r2SCAN with spin–orbit coupling run on α-sodium monouranate finished: undoped Seebeck coefficient with scattering by density of states (900 K) = 864 μV/K
r2SCAN with spin–orbit coupling run on BaAg2GeSe3S [P1] (remark: The undoped crystal's own electrons and holes change the coefficient by 10 μV/K or more up to 10¹⁹ per cm³ at 900 K, and the second set's often at heavier doping and lower temperature too. Those values hang on the gap, and on giving electrons and holes the same relaxation time. r2SCAN usually makes a gap too narrow. HSE06 gives these bands a gap of 1.13 eV) finished: undoped Seebeck coefficient with scattering by density of states (300 K) = 196 μV/K, undoped Seebeck coefficient with scattering by density of states (600 K) = 126 μV/K, undoped Seebeck coefficient with scattering by density of states (900 K) = 105 μV/K